First-principles data

r2SCAN+rVV10 predicts that SbI4 (P-43m, #215) has a unit cell volume (Z = 1) of 214.1 Å³.